Computed values

NaCuIn2Te4 (space group I-4, No. 82) | r2SCAN+rVV10 | CBM effective mass 0.12 m_e
KZnF3(100) grown on BaSrTi2O6(110) [perovskite (100)] | r2SCAN+rVV10 | work of separation W_sep 1.97 J/m² | shortest interfacial contact distance 1.98 Å | interface dipole Δ 1.99 eV
Hf2Ru5AlB2 (space group P4/mbm) | r²SCAN | E_f -0.75 eV per atom
(312)-oriented Ta4Rh5Sb5 surface (space group I-4, No. 82), top layer Sb (out of RhSb), then Ta2Rh3Sb (out of Ta4Rh4Sb4) and RhSb | r²SCAN | WF 4.28 eV
La2Pd2O5 (space group P42/m, No. 84), hydrogen interstitial defect | DD-RSH-CAM | (+/0) donor level above the valence band 2.69 eV | (+/0) donor level below the conduction band 1.07 eV | (0/-) acceptor level above the valence band 2.97 eV | (0/-) acceptor level below the conduction band 0.79 eV
YRuIr (space group Imma, No. 74), +1.5% (001) biaxial strain | PET-OMAD-S (machine-learned potential) | softest optical mode frequency at q = 0 (negative if unstable) 50.26 1/cm
Bi2AlSe2BrCl4 (space group P-1, No. 2) | r2SCAN+rVV10 and r2SCAN | frequency of the most intense IR-active phonon 512 1/cm | IR intensity of the most intense mode 685 km/mol | summed IR intensity ΣI_IR 2571 km/mol | highest polar LO phonon frequency 541 1/cm
CaNi2SiP (space group I4mm, No. 107) | r²SCAN | theoretical energy gap 0.00 eV
MnCrP2 (space group P63/mmc, No. 194) | HSE | net spin moment 1.75 μB/atom
NbVMoRu (space group F-43m) | r²SCAN | σ_abs/V for a small spherical nanoparticle in water at λ = 400–700 nm 8.1 μm²/μm³ | σ_abs/V for a small spherical nanoparticle in water at λ = 700–1350 nm 2.4 μm²/μm³
Cs2CdHfS4 (space group Fddd, No. 70) | r2SCAN+rVV10 | E above hull 69 meV atom⁻¹ | E_coh per atom 4.20 eV per atom | crystal density 4.25 g/cm^3 | E_form (SOC) -1.465 eV per atom
MgGa6Sn2 (space group C2/m, No. 12), Mössbauer signal from 119Sn nuclei | r²SCAN | isomer shift (IS) at the Sn site relative to CaSnO3 or SnO2 2.52 mm/s | Mössbauer quadrupole splitting of tin 0.48 mm/s | electric field gradient V_zz at Sn -5.36 ×10²¹ V/m² | tin electric field gradient (EFG) asymmetry parameter 0.69
Bi2MoO6 (space group Pca21, No. 29) | r²SCAN | bulk modulus 46 GPa
Ba2BO3Br (space group P321, No. 150) | LAK | theoretical E_g^dir 2.900 eV
CH10AlFN2O6P2 (space group Cmcm, No. 63), carbon-site vacancy | HSE | (2+/0) transition level above the valence band 1.59 eV | (2+/0) transition level below the conduction band 5.75 eV | (0/2-) transition level above the valence band 5.97 eV | (0/2-) transition level below the conduction band 1.37 eV
MgZn2Te3 (space group Cc, No. 9) | r2SCAN+rVV10 | stiffness coefficient c11 77.8 GPa | stiffness coefficient c12 34.6 GPa | stiffness coefficient c13 28.6 GPa | stiffness coefficient c22 78.3 GPa | stiffness coefficient c23 29.4 GPa | stiffness coefficient c33 82.1 GPa
GeSn5C2 (space group R3m, No. 160) | optPBE-vdW | volume per atom 23.2 Å³/atom
Sr2GaSnBi (space group Pmmn, No. 59) | r2SCAN+rVV10 | interband part of Im ε(ω) at a photon energy of 0.5 eV 3.6 | interband part of Im ε(ω) at a photon energy of 0.75 eV 22 | interband part of Im ε(ω) at a photon energy of 1 eV 16 | interband part of Im ε(ω) at a photon energy of 1.25 eV 10 | interband part of Im ε(ω) at a photon energy of 1.5 eV 12 | interband part of Im ε(ω) at a photon energy of 2 eV 17
HoErCF2 (space group P3m1, No. 156) | r2SCAN shifted to the HSE06 gap (remark: 4f levels left out) | theoretical absorption threshold measured from the band-gap energy 0.21 eV | absorption threshold for vertical transitions at α = 10 μm⁻¹ 2.29 eV | direct absorption coefficient at 589 nm 0.00 per μm | maximum theoretical PV efficiency for a 0.5-micrometer-thick absorber (direct absorption only) 17.1 %
Ti4V3Ni5 (space group Amm2, No. 38) | r²SCAN | ρλ product along the least favorable axis 34.0 ×10⁻¹⁶ Ω m²
YMg14Ni (space group Amm2, No. 38) | r²SCAN | interband part of Im ε(ω) at a photon energy of 0.5 eV 148 | interband part of Im ε(ω) at a photon energy of 0.75 eV 96 | interband part of Im ε(ω) at a photon energy of 1 eV 73 | interband part of Im ε(ω) at a photon energy of 1.25 eV 45 | interband part of Im ε(ω) at a photon energy of 1.5 eV 31 | interband part of Im ε(ω) at a photon energy of 2 eV 15
wolframite-type manganese molybdate, gap: HSE06, wavelength: 365, period: 100, width: 30, height: 150 | Meep, on r2SCAN+U with the gap of HSE06 | polarization contrast ratio of the wire grid at a wavelength of 365 nm 12.9 dB | TM transmittance of the wire grid at 365 nm 75 %
C9H6BrNO2 (space group P21/c, No. 14) | r2SCAN+rVV10 | volume per atom 11.1 Å³/atom
CdAl4Sb4S (space group R3m, No. 160) | r2SCAN+rVV10 and r2SCAN | maximum longitudinal piezoelectric stress coefficient 0.13 C/m2 | longitudinal d_max 0.8 pC/N | maximum shear piezoelectric charge constant 1.4 pC/N | magnitude of d_h 2.0 pC/N | longitudinal piezoelectric g constant maximised over direction 7.8 mV m/N | maximum piezoelectric coupling k² for the thickness mode 0.1 %
Rb11SbTe4 (space group I4/m, No. 87) | HSE06+D3 | net spin moment 0.00 μB/atom
RhPt6Au (space group P4/mmm, No. 123) | r²SCAN | volume per atom 15.4 Å³/atom
BaCu2O2 (space group I41/amd, No. 141), hafnium atom occupying a copper lattice site, on 1 of 12 sublattice sites | HSE (remark: doubtful) | theoretical largest gap near E_F 1.137 eV | total spin moment per cell 0.000 μ_B | maximum spin magnetic moment on a single atom 0.065 μ_B
glassy Se-Ge-Te (30 at.% Ge and 22 at.% Te, balance Se) | r2SCAN+rVV10 (remark: a learned potential made the glass) | average Born dynamical charge of germanium 2.33 e | average Born dynamical charge of selenium -1.41 e | average Born dynamical charge of tellurium -0.14 e
3R-molybdenum diselenide, temperature: 600 K | r2SCAN+rVV10 | lattice thermal conductivity κ_L in the a direction 24 W/m·K | lattice thermal conductivity along the b axis 24 W/m·K | lattice thermal conductivity along the c axis 1.3 W/m·K
BaRh2GaGe (space group I4mm) | r²SCAN | perceptual lightness L* 73 | redness (a*) 2 | CIELAB b* (+ yellow, − blue) -2 | metric chroma C*_ab 3
Y3Sc5S8 (space group R-3m, No. 166) | r²SCAN | closest Sc–S contact distance 2.61 Å | closest Y–S contact distance 2.73 Å
PdB2O4 (space group I-42d) | r²SCAN | bulk modulus 205 GPa